Calculated properties

| Compound | Space group | System | Functional | Remark | Highest zone-center phonon [cm⁻¹] |
|---|---|---|---|---|---|
| Ga₂Se₂S | #8 | under biaxial strain of -3% in the (100) plane | r2SCAN+D3(BJ) | without LO-TO splitting | 364 |
| AgTeO₃ | #11 | - | DFT-r2SCAN | without LO-TO splitting | 760 |
| beta-C₂H₂O₄ | - | P = 4 GPa | HSE06+D3(BJ) | without LO-TO splitting | 2901 |
| Sc₂Se₂S | #12 | - | DFT-r2SCAN | without LO-TO splitting | 345 |
| GaInNiO₄ | #74 | - | r2SCAN+U | without LO-TO splitting | 695 |
| MoLi₂NaF₆ | #148 | - | MACE-MPA-0 (machine-learned potential) | without LO-TO splitting | 499 |
| rutile-type CaBr₂ | - | - | r2SCAN+rVV10 | has imaginary modes; without LO-TO splitting | 212 |
| Ga₂InPSb₂ | #8 | - | DFT-PBEsol | without LO-TO splitting | 337 |
| AgBaSeF | #129 | +2% strain applied along the [100] axis | DFT-HSE06 | without LO-TO splitting | 258 |
| SrCa2YTe4 | P2/m | - | DFT-PBEsol | without LO-TO splitting | 200 |
| AgPdTi₆ | #200 | - | PET-OMAD-S (machine-learned potential) | without LO-TO splitting | 267 |
| Ir3Pb2Al | P4/mmm | - | DFT-HSE06 | without LO-TO splitting | 341 |
| AgC₄N₃ | #46 | - | HSE06+D3 | without LO-TO splitting | 2390 |
| TiCu₂Ag₂Te₄ | #121 | under biaxial strain of +1.5% in the (001) plane | PET-MAD-S 1.6 (machine-learned potential) | without LO-TO splitting | 266 |
| ZnLi₂GeSe₄ | #121 | - | DFT-PBEsol | without LO-TO splitting | 375 |
| Y2NiPtO6 | P21/c | - | r2SCAN+U | without LO-TO splitting | 635 |